Computed values

Ca$_2$Pd$_4$GaAl$_3$ in #115 by DFT (r2SCAN) → average QTAIM charge of Ca 1.44 e, average QTAIM charge of Pd -1.91 e, average QTAIM charge of Ga 0.17 e, average QTAIM charge of Al 1.53 e
C$_{12}$H$_8$CuN$_8$NiO$_4$ in #15 by r2SCAN+rVV10 → average QTAIM charge of Cu 1.20 e, average QTAIM charge of Ni 1.28 e, average QTAIM charge of C 0.46 e, average QTAIM charge of O -1.24 e, average QTAIM charge of N -0.49 e, average QTAIM charge of H 0.11 e
weberite Na$_2$CuInF$_7$ by r2SCAN+U → average QTAIM charge of Na 0.91 e, average QTAIM charge of Cu 1.46 e, average QTAIM charge of In 2.21 e, average QTAIM charge of F -0.78 e
Mo$_2$Ru$_6$B in #225 by DFT (r2SCAN) → average QTAIM charge of Mo 0.89 e, average QTAIM charge of Ru -0.29 e, average QTAIM charge of B -0.05 e